Computed values

Task: estimate the r²SCAN result for Rh3AuZn4 (Pmmm).
Answer: distance to the convex hull 7 meV/atom, atomisation energy per atom 3.64 eV per atom, Fermi-level density of states 0.29 per eV per atom, bare linear specific-heat coefficient γ_b 5.44 mJ/(mol K²), calculated density 11.56 g/cm3 and ΔH_f (incl. SOC) -0.436 eV per atom

Task: estimate the PBEsol+DMFT result for the (11-20) surface of WMoAl2N4 (P3m1) (7.5 Å film).
Answer: electronic heat capacity coefficient 4.720 mJ/(mol K²)

Q: What does a learned potential, harmonic, on a structure that the potential relaxed and DFT didn't give for Ba11BiCu6W6O36 (P1) (element: Bi)?
A: The upper-to-lower edge frequency ratio of the lowest phonon band gap (machine-learning potential, 1 if no gap) is 1.02, the zero-point vibrational energy (ZPVE) from a machine-learning interatomic potential is 56.9 meV/atom, the vibrational entropy at 298 K by a learned potential is 1476 J/(mol K) and the MLIP-predicted mean bismuth phonon frequency is 99 cm-1.

Task: estimate the r²SCAN result for ScPd6In (P4/mmm).
Answer: distance to the convex hull 7 meV/atom, atomisation energy per atom 4.56 eV per atom, Fermi-level density of states 0.68 per eV per atom, bare linear specific-heat coefficient γ_b 12.88 mJ/(mol K²) and calculated density 10.46 g/cm3

Q: What does r²SCAN+rVV10 give for NaTl3U2S6 (C2/m)?
A: The distance to the convex hull is 38 meV/atom, the atomisation energy per atom is 4.47 eV per atom, the Fermi-level density of states is 0.33 per eV per atom, the bare linear specific-heat coefficient γ_b is 9.2 mJ/(mol K²), the calculated density is 6.88 g/cm3 and the ΔH_f (incl. SOC) is -1.216 eV per atom.

Q: What does PBEsol+DMFT give for ordered RuAl0.5Ga0.5 (P4/mmm)?
A: The electronic heat capacity coefficient is 5.098 mJ/(mol K²).

Q: What does PBEsol+DMFT give for Pd2Si (dipalladium silicide) (Fm-3m)?
A: The electronic heat capacity coefficient is 4.038 mJ/(mol K²).
As measured, Pd2Si (P-62m) has a Sommerfeld coefficient of 1.659 mJ/(mol K²) (low-temperature specific heat).

Q: What does r²SCAN give for NdNi2P2 (I4/mmm)?
A: The distance to the convex hull is 0.0 meV/atom, the Fermi-level density of states is 0.34 per eV per atom, the bare linear specific-heat coefficient γ_b is 4.00 mJ/(mol K²) and the calculated density is 7.28 g/cm3.

Q: What does PBEsol give for half-Heusler MgCuSn?
A: The average linear thermal expansion coefficient at 300 K is 15.36 10⁻⁶/K, the average Grüneisen parameter at 300 K is 1.644, the molar heat capacity at constant pressure and 300 K is 73.23 J/(mol K) and the entropy at 298.15 K is 103.38 J/(mol K).

Task: estimate the r²SCAN result for Pd4AuSn (C2/m).
Answer: distance to the convex hull 42 meV/atom, atomisation energy per atom 4.19 eV per atom, Fermi-level density of states 0.42 per eV per atom, bare linear specific-heat coefficient γ_b 5.88 mJ/(mol K²), calculated density 12.76 g/cm3 and ΔH_f (incl. SOC) -0.339 eV per atom

Q: What does r²SCAN give for Ni2Pt (I41/amd)?
A: The distance to the convex hull is 5 meV/atom, the atomisation energy per atom is 5.09 eV per atom, the Fermi-level density of states is 1.20 per eV per atom, the bare linear specific-heat coefficient γ_b is 8.49 mJ/(mol K²), the calculated density is 14.04 g/cm3 and the ΔH_f (incl. SOC) is -0.092 eV per atom.

Q: What does PBEsol+DMFT give for MgRh2In (Fm-3m)?
A: The electronic heat capacity coefficient is 3.548 mJ/(mol K²).

Task: estimate the PBEsol+DMFT result for PdO2F (C2221) (with the lattice vectors of NiO2F).
Answer: electronic heat capacity coefficient 12.204 mJ/(mol K²)

Task: estimate the r²SCAN result for Ti3PdC (I4/mcm).
Answer: distance to the convex hull 11 meV/atom, atomisation energy per atom 5.84 eV per atom, Fermi-level density of states 0.42 per eV per atom, bare linear specific-heat coefficient γ_b 4.95 mJ/(mol K²) and calculated density 6.13 g/cm3

Task: estimate the r²SCAN result for LaCoAl2 (Cmcm).
Answer: distance to the convex hull 63 meV/atom, atomisation energy per atom 4.40 eV per atom, Fermi-level density of states 0.43 per eV per atom, bare linear specific-heat coefficient γ_b 4.00 mJ/(mol K²) and calculated density 5.50 g/cm3

Q: What does r²SCAN give for FeIr3Al4 (P4/mmm)?
A: The distance to the convex hull is 26 meV/atom, the atomisation energy per atom is 5.89 eV per atom, the Fermi-level density of states is 0.21 per eV per atom, the bare linear specific-heat coefficient γ_b is 3.92 mJ/(mol K²), the calculated density is 11.91 g/cm3 and the ΔH_f (incl. SOC) is -0.824 eV per atom.